Simulation summary

Compound; Space group; Case; Theory; Remark; Result
Y6Au2TeSe3; C2/m; -; r2SCAN+rVV10; -; "electrons per atom (filled shells, Te 5p) 4.5; band centre from the Fermi level (filled shells, Te 5p) -4.30 eV; electrons per atom (filled shells, Se 4p) 4.6; band centre from the Fermi level (filled shells, Se 4p) -4.73 eV"
PdAs4; P2_1/c; -; DFT (r2SCAN); -; volume 20.4 Å³/atom
Mg5AgIn; P4/mmm; -; DFT (r2SCAN); -; "interband ε2 (0.5 eV) 58; interband ε2 (0.75 eV) 65; interband ε2 (1 eV) 35; interband ε2 (1.25 eV) 32; interband ε2 (1.5 eV) 34; interband ε2 (2 eV) 14"
NiCr2V3(PO4)6; P1; -; r2SCAN+U; -; "mean Bader charge (Ni) 1.46 e; mean Bader charge (Cr) 1.99 e; mean Bader charge (V) 2.14 e; mean Bader charge (P) 3.90 e; mean Bader charge (O) -1.47 e"
Te substituting for As at the NiAl(001)/GaAs(001) interface; -; 0.78×10¹⁴ per cm²; DFT (r2SCAN); "the reference site may not be converged; an idealized interface; this method failed its lab check on Si and Ge"; segregation energy (from the interior of GaAs) -0.90 eV
MnGe2; I4/mcm; (112) surface; DFT (r2SCAN); -; surface energy 1.01 J/m2
Ca4Co3Ir3Pb2; R-3m; 2 + 2 superlattice; MACE-MPA-0 (machine-learned potential); -; volume 19.6 Å³/atom
Ga4AsP3; P-43m; -; r2SCAN, Reuss's bound at 300 K; -; Reuss bulk modulus at 300 K by r2SCAN 81.6 GPa
SrMg4Ga; Cmcm; -; DFT (r2SCAN); -; states at the Fermi level 0.50 per eV per atom
In6WO12; R-3; In antisite on the W site (In(W)); r2SCAN with HSE06 band edges; further charges may be stable; "zero phonon line (electron capture at charge 0) 2.17 eV; relaxation energy (electron capture at charge 0) 1.38 eV; mean phonon energy (electron capture at charge 0) 78 meV; lower bound on the Huang Rhys factor (electron capture at charge 0) 17.7; classical barrier to nonradiative capture (electron capture at charge 0) 0.11 eV"
SrGa2O4; P21/c; N on O's site, site 4e at 0.45 0.14 0.47; r2SCAN with HSE06 band edges; -; "unpaired electrons (charge +3) 0.00; unpaired electrons (charge +2) 1; unpaired electrons (charge +1) 0.00; unpaired electrons (charge 0) 1; unpaired electrons (charge -1) 0.00"
Ag2ZnTiTe4; I-42m; (001) surface; DFT (r2SCAN); -; surface energy 0.12 J/m2
MgHgS2; Cm; -; DFT (r2SCAN); -; calculated smallest direct gap 1.483 eV
Zr3Co2Pd2Sn3; I-4m2; double counting: fixed, bands: r2scan, kelvin: 600; r2SCAN+DMFT at 600 K with a fixed double counting; -; magnetic ions' share of the states at the poorer edge of the gap by DMFT, taken as 0 if there is no gap or a wide band sets it 0.00 %
Pt(001) on tetragonal zirconia-type ZrO2(101); -; -; r2SCAN+rVV10; -; spacing 1.66 Å
ScTaAu8; P4/m; -; LAK; doubtful; energy of mixing from TaAu4 and ScAu4 in the I4/m structure -19.61 meV/atom